Computed values

According to r2SCAN with HSE06 band edges, interstitial H (H_i) in Ca2 O8 Pt3 [R-3m] (remark: further charges may be stable) has a transition level above valence band (+1/-1) of 1.55 eV and a transition level below conduction band (+1/-1) of 1.37 eV.

According to HSE06, Co substituting for In (Co_In) in wolframite-type InVO4 [P2/c] (remark: further charges may be stable) has a transition level above valence band (0/-1) of 1.45 eV and a transition level below conduction band (0/-1) of 1.58 eV.